BaSr2MgSi2O8 (P-3m1) / DFT-r2SCAN / fraction of the positive contribution to thermal expansion canceled by modes with negative Grüneisen parameters at 300 K (r2SCAN): 0.00 % / αV/3 at 300 K (r2SCAN, full QHA): 13.5 ×10⁻⁶ K⁻¹ / r2SCAN mismatch in average coefficient of linear thermal expansion over 300–1000 K against a target of 5 × 10⁻⁶/K: 8.81 ×10⁻⁶ K⁻¹
tetragonal lanthanum iridium phosphide LaIrP (I4_1md) / DFT-r2SCAN / fraction of the positive contribution to thermal expansion canceled by modes with negative Grüneisen parameters at 300 K (r2SCAN): 2 % / αV/3 at 300 K (r2SCAN, full QHA): 8.9 ×10⁻⁶ K⁻¹